Computed values

Formula  Space group  System  Functional  Surface electron affinity [eV]
B1 La3 N2 O3(100) surface  Pnma, #62  outermost layer O, subsurface O and O, from the bulk band edges  DFT-r2SCAN  2.98